Simulation summary

We ran r2SCAN+rVV10 with HSE06 band edges on Se vacancy in HgGa4As4Se [R3m] and found that its unpaired electron count at charge 0 is 0.00, its unpaired electron count at charge -1 is 1 and its unpaired electron count at charge -2 is 0.00.

We ran r2SCAN meta-GGA on BaMgOP$_2$Sr$_2$ [#107] and found that its formation energy is -1.53 eV per atom.